RbLiMgS2 in No. 119
functional: DFT (PBEsol)
lowest q = 0 optical phonon frequency ν_opt (minus sign if imaginary): 59.81 cm^-1
average electronic part of the relative permittivity: 3.846
average κL at 300 K: 2.154 W m-1 K-1
lattice thermal conductivity κ⊥ (normal to c) at 300 K: 2.773 W m-1 K-1
lattice thermal conductivity κL along c at 300 K: 0.914 W m-1 K-1
directionally averaged lattice thermal conductivity at 300 K without isotope scattering: 2.215 W m-1 K-1

La2Pd4Sn3 in No. 64
functional: DFT (r2SCAN)
real part of the dielectric function at 633 nm: -2.7
imaginary dielectric function ε2(633 nm): 16